DFT results

Compound, Symmetry, Case, Functional, Result
CoMnFeS₄, "P4₁22, No. 91", -, DFT (r2SCAN), plasma frequency 1.72 eV; rms Fermi velocity 1.88 ×10⁵ m/s; resistivity times mean free path 38.5 ×10⁻¹⁶ Ω m²; lowest plasma frequency 1.70 eV; highest plasma frequency 1.72 eV; resistivity times mean free path along best axis 37.6 ×10⁻¹⁶ Ω m²
Ba₄NiO₆, "R3̄c, No. 167", -, r²SCAN + SOC, valence spin splitting 0.00 meV; valence spin splitting coefficient α 0.00 eV Å; conduction spin splitting 0.00 meV; conduction spin splitting coefficient α 0.00 eV Å
Ca₃EuMn₂O₈, "P4mm, No. 99", -, r²SCAN+U, "electrons per atom (filled shells, O 2p) 5.1; band centre from the Fermi level (filled shells, O 2p) -3.68 eV"
GdSc₀.₂₅Al₀.₇₅O₃, "Pnma, No. 62", statistically disordered mixed crystal, DFT (r2SCAN), volume 10.9 Å³ per atom
Cs₂IrO₂Cl₄, "I4/mmm, No. 139", -, r²SCAN+rVV10, energy above hull 102 meV/atom; cohesive energy 3.60 eV/atom; density 4.32 g/cm³; formation energy with spin-orbit coupling -1.380 eV/atom
TaPd2Pt5, I4/mmm, -, DFT (r2SCAN), bulk modulus 241 GPa
HgIn₄Sb₄Se, "R3m, No. 160", -, DFT (r2SCAN), lowest optical phonon at the zone centre (negative if imaginary) 18.25 cm⁻¹
Cs₃Ag₃As₂, "R3̄m, No. 166", -, hybrid DFT (HSE06), theoretical smallest direct gap 2.117 eV
Ca₃Ag₆Sn₅, "Immm, No. 71", -, DFT (r2SCAN), states at the Fermi level 0.39 per eV per atom
Nb₂Te₂S, "P2₁/m, No. 11", -, DFT (r2SCAN), absorption of a small sphere in water (400 to 700 nm) 9.3 μm²/μm³; absorption of a small sphere in water (700 to 1350 nm) 5.6 μm²/μm³
LiGaO2, I-42d, -, the relaxation of a second structure type (r²SCAN+rVV10), theoretical change of the functional's gap to the α-NaFeO2-type form 0.98 eV; change of volume to the α-NaFeO2-type form -17.8 %
Ba₂MnNbO₆, "I4/mmm, No. 139", -, r²SCAN+U, energy above hull 1 meV/atom; density 6.40 g/cm³
Zn₇Ga₆, "R3̄m, No. 166", -, DFT (r2SCAN), resistivity times mean free path along worst axis 11.7 ×10⁻¹⁶ Ω m²
C15b Laves phase MgCu₄Sn, -, -, PBEsol + SOC, resistivity rise at 300 K 0.35 % per K; resistivity at 77 K 1.7 μΩ cm; resistivity of 8nm wire along best of three axes at 300 K 36 μΩ cm; current weighted mean free path at 300 K 25 nm; Drude lifetime at 300 K 28 fs; electronic thermal conductivity by Wiedemann Franz at 300 K 79 W/(m K)
CrTa₂Se₆, "C2/m, No. 12", -, r²SCAN+rVV10, field gradient Vzz (Cr) 2.37 ×10²¹ V/m²; field gradient's asymmetry (Cr) 0.99; quadrupole coupling size (Cr) 8.58 MHz; highest NQR line (Cr) 4.94 MHz; field gradient Vzz (Ta) -15.7 ×10²¹ V/m²; field gradient's asymmetry (Ta) 0.05
ZnInGaO₄, "Cmcm, No. 63", "oxygen monovacancy (V_O), 8g site at (0.24, 0.51, 0.25), under growth conditions most favorable to the defect", r²SCAN with HSE06 band edges, formation energy with Fermi level at valence band top (charge +2) -2.52 eV
UNTe, "P4/nmm, No. 129", -, DFT (r2SCAN), mean Bader basin volume (U) 17.9 Å³; mean Bader basin volume (N) 11.1 Å³; mean Bader basin volume (Te) 36.7 Å³
CaRhSe₃, "Cmcm, No. 63", (001) plane strained biaxially by +2%, MACE-MPA-0 (machine-learned potential), "energy relative to the unstrained cell 5.320 meV/atom; mean in-plane stress, positive in tension 1.970 GPa"
BaTh(PO₄)₂, "C2, No. 5", -, DFT (r2SCAN), quadrupole coupling size (Th) 3166 MHz; highest NQR line (Th) 947 MHz; field gradient Vzz (P) -2.63 ×10²¹ V/m²; field gradient's asymmetry (P) 0.73
Rb₂Tl₂PdO₆, "C2/m, No. 12", -, DFT (r2SCAN), volume 16.9 Å³ per atom
K₂BaMnBr₆, "P2₁/c, No. 14", -, r²SCAN+U+rVV10, other spins edge below the valence band top 0.49 eV; other spins edge above the conduction band bottom 0.09 eV
RhSnSbO6, P42nm, at 300 K, DFT (r2SCAN), lattice thermal conductivity within one 100 nm grain (a) 16 W/(m K); lattice thermal conductivity within one 100 nm grain (b) 16 W/(m K); lattice thermal conductivity within one 100 nm grain (c) 20 W/(m K)
La₂Mg₆Ga₃, "P6̄2m, No. 189", -, DFT (r2SCAN), volume 24.3 Å³ per atom
Fd-3m ZnFe2O4(100) on I-42m Cu2ZnSiTe4(001), -, -, r²SCAN+rVV10 with HSE06 band edges, valence offset (film less substrate) -1.70 eV; conduction offset (film less substrate) 0.31 eV